Computed values

formula; symmetry; method; remark; result; measured
KTcH2F8; P-1, no. 2; r2SCAN+rVV10; -; "E_above_hull 29 meV per atom; cohesive energy of the solid 3.89 eV per atom; crystallographic density Dx 3.02 g cm⁻³"; -
Y2Ag2NpS6; C2/m, no. 12; DFT (r2SCAN); -; "E_above_hull 24 meV per atom; cohesive energy of the solid 4.91 eV per atom; crystallographic density Dx 5.11 g cm⁻³; formation energy per atom including spin-orbit coupling -1.625 eV per atom"; -
TeSe2; R-3m, no. 166; r2SCAN+rVV10; -; "E_above_hull 14 meV per atom; cohesive energy of the solid 2.64 eV per atom; crystallographic density Dx 5.71 g cm⁻³; formation energy per atom including spin-orbit coupling 0.011 eV per atom"; -
NbSeS; R3m, no. 160; r2SCAN+rVV10; -; "E_above_hull 9 meV per atom; cohesive energy of the solid 5.30 eV per atom; crystallographic density Dx 5.38 g cm⁻³"; -
Rb2LiSbS4; Fddd, no. 70; r2SCAN+rVV10; -; "E_above_hull 49 meV per atom; cohesive energy of the solid 3.30 eV per atom; crystallographic density Dx 3.02 g cm⁻³; formation energy per atom including spin-orbit coupling -1.002 eV per atom"; -
Tl2LaCu3F12; P-1; r2SCAN+U; -; "E_above_hull 78 meV per atom; crystallographic density Dx 6.04 g cm⁻³; formation energy per atom including spin-orbit coupling -2.410 eV per atom"; -
Ba6Cu11F34; P-1, no. 2; r2SCAN+U; -; "E_above_hull 0.0 meV per atom; crystallographic density Dx 5.23 g cm⁻³"; -
HgBeSe2; P-4m2, no. 115; DFT (r2SCAN); -; "E_above_hull 78 meV per atom; cohesive energy of the solid 2.85 eV per atom; crystallographic density Dx 6.73 g cm⁻³; formation energy per atom including spin-orbit coupling -0.531 eV per atom"; -
Ag2AsCl5; P1; r2SCAN+rVV10; -; "E_above_hull 60 meV per atom; cohesive energy of the solid 2.72 eV per atom; crystallographic density Dx 3.99 g cm⁻³"; -
Ag2PdAuCl6; P1, no. 1; r2SCAN+rVV10; -; "E_above_hull 58 meV per atom; cohesive energy of the solid 2.81 eV per atom; crystallographic density Dx 5.16 g cm⁻³; formation energy per atom including spin-orbit coupling -0.563 eV per atom"; -
K2PbBi2; C2/m, no. 12; r2SCAN+rVV10; -; "E_above_hull 14 meV per atom; cohesive energy of the solid 2.40 eV per atom; crystallographic density Dx 6.18 g cm⁻³; formation energy per atom including spin-orbit coupling -0.403 eV per atom"; -
C14H18HgI2N2; P-1, no. 2; r2SCAN+rVV10; -; "E_above_hull 145 meV per atom; cohesive energy of the solid 4.51 eV per atom; crystallographic density Dx 2.57 g cm⁻³; formation energy per atom including spin-orbit coupling -0.103 eV per atom"; -
EuI3O9; P21/c, no. 14; DFT (r2SCAN); -; "E_above_hull 0.0 meV per atom; cohesive energy of the solid 3.34 eV per atom; crystallographic density Dx 5.70 g cm⁻³; formation energy per atom including spin-orbit coupling -0.910 eV per atom"; EuI3O9 (phase not stated): density 5.65 g/cm³ (calculated X-ray density), formation enthalpy -308.4 kcal/mol (298 K)
BiV5O10; C2/m; r2SCAN+U; -; "E_above_hull 7 meV per atom; crystallographic density Dx 5.67 g cm⁻³; formation energy per atom including spin-orbit coupling -2.326 eV per atom"; -
Na3HgF7; Cm, no. 8; DFT (r2SCAN); -; "E_above_hull 42 meV per atom; cohesive energy of the solid 2.97 eV per atom; crystallographic density Dx 4.35 g cm⁻³; formation energy per atom including spin-orbit coupling -2.085 eV per atom"; -
Na3Sc2NpS6; C2/m, no. 12; DFT (r2SCAN); -; "E_above_hull 15 meV per atom; cohesive energy of the solid 4.75 eV per atom; crystallographic density Dx 3.79 g cm⁻³; formation energy per atom including spin-orbit coupling -1.946 eV per atom"; -
VC10N2H8F3; I222; r2SCAN+rVV10; -; "E_above_hull 182 meV per atom; cohesive energy of the solid 5.26 eV per atom; crystallographic density Dx 1.89 g cm⁻³"; -
RbAlThS4; P21/m, no. 11; r2SCAN+rVV10; -; "E_above_hull 51 meV per atom; cohesive energy of the solid 5.15 eV per atom; crystallographic density Dx 4.24 g cm⁻³; formation energy per atom including spin-orbit coupling -1.827 eV per atom"; -
RbKNaCl3; P21/m, no. 11; r2SCAN+rVV10; -; "E_above_hull 30 meV per atom; cohesive energy of the solid 3.35 eV per atom; crystallographic density Dx 2.40 g cm⁻³"; -
ZnGaAsS; R3m, no. 160; DFT (r2SCAN); -; "E_above_hull 40 meV per atom; cohesive energy of the solid 3.21 eV per atom; crystallographic density Dx 4.72 g cm⁻³"; -
Bi4GeSe7; P-3m1, no. 164; r2SCAN+rVV10; -; "E_above_hull 16 meV per atom; cohesive energy of the solid 3.15 eV per atom; crystallographic density Dx 7.25 g cm⁻³; formation energy per atom including spin-orbit coupling -0.305 eV per atom"; -
Tl2TbBiSe4; P2/m, no. 10; r2SCAN+rVV10; 4f levels left out; "E_above_hull 3 meV per atom; crystallographic density Dx 7.78 g cm⁻³; formation energy per atom including spin-orbit coupling -0.992 eV per atom"; -
FrAuPuSe3; Cmcm, no. 63; r2SCAN+rVV10; -; "E_above_hull 0.0 meV per atom; crystallographic density Dx 8.23 g cm⁻³; formation energy per atom including spin-orbit coupling -1.274 eV per atom"; -
Ca3SnCl8; R-3m, no. 166; r2SCAN+rVV10; -; "E_above_hull 41 meV per atom; cohesive energy of the solid 4.09 eV per atom; crystallographic density Dx 2.61 g cm⁻³; formation energy per atom including spin-orbit coupling -2.366 eV per atom"; -